DFT results

Task: estimate the r2SCANh result for BiGa2FeO6 in R3, #146 (remark: not the ground state).
Answer: total spin moment 5.0 μB per formula unit

Task: estimate the GGA-PBE result for Na2Ti2Sb2O in I4/mmm (remark: in its own antiferromagnetic order).
Answer: total spin moment 0.00 μB per formula unit

Q: What does r2SCAN+rVV10 give for PbU2O4Cl4 in P21/m, #11 (remark: the magnetic order is undecided)?
A: The total spin moment is 0.00 μB per formula unit.

Q: What does vdW-DF-cx give for Mn2Fe3Pt5 in P4/mmm, #123 (remark: not the ground state)?
A: The total spin moment is 17.90 μB per formula unit.

Task: estimate the r2SCAN+rVV10 result for Cu8As in I4/mmm.
Answer: total spin moment 0.00 μB per formula unit

Task: estimate the r²SCAN result for Sr2CoAl3O8 in P21 (remark: another spin order may be lower).
Answer: total spin moment 3.99 μB per formula unit

Task: estimate the r2SCAN+rVV10 result for CsLuF4 in Cmcm.
Answer: total spin moment 0.00 μB per formula unit

Task: estimate the HSE06+D3 result for alpha-KNO3 in Pnma.
Answer: total spin moment 0.00 μB per formula unit